At the r²SCAN level, MnVO4 (I41md, No. 109) shows a unit-cell volume (24 atoms) of 228.5 Å³.

According to GGA-PBEsol, Sc2SeN (P4/mmm, No. 123) has a unit-cell volume (Z = 1) of 62.14 Å³ and a volume per atom of 15.53 Å³.

At the PW91 level, hcp Ru (P63/mmc) shows a unit-cell volume (2 atoms) of 27.69 Å³.

According to r²SCAN+rVV10, Y5C2I8 (C2/m, No. 12) has a unit-cell volume of 950.1 Å³, a number of formula units Z of 2 and a volume per atom of 31.67 Å³.

According to mBEEF, WRuIrCu (Pmmm, No. 47) has a unit-cell volume (Z = 1) of 53.83 Å³ and a volume per atom of 13.46 Å³.

At the r²SCAN level, Si5Ge11 (P3m1, No. 156) shows a unit-cell volume of 349.2 Å³ and a number of atoms in the cell of 16.

At the PET-OMAD-S (machine-learned potential) level, Ca2GeSe4 (P21/m, No. 11) shows a unit-cell volume of 351.3 Å³, a number of atoms in the cell of 14 and a volume per atom of 25.09 Å³.

At the rev-vdW-DF2 level, Ta3NbC4 (Pm-3m) shows a unit-cell volume of 89.17 Å³, a number of formula units Z of 1 and a volume per atom of 11.15 Å³.

According to r²SCANh, Ca4HfSi4O14·5H2O (P1, No. 1) has a unit-cell volume (Z = 1) of 382.3 Å³ and a volume per atom of 10.06 Å³.

At the PET-MAD-S 1.6 (machine-learned potential) level, Sc2Zn3Si (Fmmm, No. 69) shows a unit-cell volume of 805.3 Å³, a number of formula units Z of 8 and a volume per atom of 16.78 Å³.

According to GGA-PBEsol, In4N3Cl3 (Cm, No. 8) has a unit-cell volume (20 atoms) of 411.8 Å³.

At the r²SCAN level, CaY2Ni (P4/mmm, No. 123) shows a unit-cell volume of 112.2 Å³, a number of atoms in the cell of 4 and a volume per atom of 28.04 Å³.

At the PBE+D3(BJ) level, t-Te shows a unit-cell volume of 96.10 Å³, a number of atoms in the cell of 3 and a volume per atom of 32.03 Å³.

At the EAM (force field) level, FeCoAl2 (I4/mmm, No. 139) shows a unit-cell volume of 105.4 Å³ and a number of atoms in the cell of 8.

At the r²SCANh level, CsBaBiO4 (I4mm, No. 107) shows a unit-cell volume (Z = 2) of 257.3 Å³.

At the PET-OMAD-S (machine-learned potential) level, cubic GeTe (Fm-3m, No. 225) shows a unit-cell volume (Z = 4) of 205.2 Å³.

At the GGA-PBEsol level, Ge3Sn2SiN8 (Pm, No. 6) shows a unit-cell volume of 186.7 Å³, a number of atoms in the cell of 14 and a volume per atom of 13.34 Å³.

According to HISS, TaNb2Mo5 (I4/mmm) has a unit-cell volume (16 atoms) of 257.9 Å³ and a volume per atom of 16.12 Å³.

According to revPBE, ScGaAl2O6 (R3, No. 146) has a unit-cell volume (hexagonal axes) of 302.9 Å³ and a number of atoms in the cell of 30.

At the r²SCAN level, Y3Pt4Zn2 (C2/m, No. 12) shows a unit-cell volume (Z = 2) of 358.4 Å³.

At the r²SCAN level, LiEuCu2As2 (P-3m1, No. 164) shows a unit-cell volume of 103.1 Å³, a number of formula units Z of 1 and a volume per atom of 17.18 Å³.

At the r²SCAN+rVV10 level, K2HfSnTe4 (P2/m, No. 10) shows a unit-cell volume of 269.8 Å³ and a number of formula units Z of 1.

At the r²SCAN level, CuAlSTe (Cc, No. 9) shows a unit-cell volume of 359.4 Å³, a number of formula units Z of 4 and a volume per atom of 22.46 Å³.

According to r²SCAN, full-Heusler Fe2TaAl (Fm-3m) has a unit-cell volume (16 atoms) of 201.8 Å³.